* Mn3BaLiN3 (space group P4/nmm): r2SCAN+rVV10 calculated min. direct gap 0.29 eV
* BeHF (space group C2/m): r2SCAN+rVV10 mass per unit volume 1.52 g/cc, energy of cohesion 4.14 eV per atom
* HfTi2Ni9 (space group Cmcm): r²SCAN formation enthalpy -0.5 eV per atom
* sodium hexafluoroarsenate(V) (space group Fm-3m): HSE calculated band-gap energy 8.1 eV
* Cs3PoBr (space group P3m1): r2SCAN+rVV10 formation enthalpy -1.4 eV per atom
* BiCuS2 (space group P-3m1): r²SCAN mass per unit volume 6.28 g/cc, formation energy with respect to competing phases 56 meV per atom, energy of cohesion 3.33 eV per atom [expt.: BiCuS2 (emplectite, Pnma): density 6.38 g/cm³]
* caesium hexachloroantimonate (space group C2/c): r2SCAN+rVV10 magnetization M 0.0 μB per atom
* ordered SrMg1.5Cd0.5 (space group R-3m): r²SCAN cell volume per atom 30 Å3/atom
* K2CuBr3 (space group Pnma): HSE calculated min. direct gap 3.73 eV
* AuGa2 (space group Fm-3m): r²SCAN photon-energy span of the hyperbolic band 0.00 eV, lowest of the three principal plasma energies 7.73 eV
* rubidium tribromide (space group Pnnm): r2SCAN with independent particles and HSE06's gap, at 589 nm refractive-index anisotropy Δn at 589 nm (when below the direct energy gap) 0.713, real part of the refractive index at 589 nm (provided the direct gap exceeds the photon energy) 2.09
* full-Heusler TiRu2Si: r²SCAN formation enthalpy -1.0 eV per atom